Calculated properties

Compound, Method, Remark, Valence offset (film less substrate) [eV], Conduction offset (film less substrate) [eV]
NdSF(001)/InN(101̄0) heterostructure, r2SCAN+rVV10 with HSE06 band edges, 4f levels left out, 0.52, 1.89
Cu₂HgSiTe₄(001)/Cu₃TaTe₄(100) heterostructure, r2SCAN+rVV10 with HSE06 band edges, -, 0.49, -0.45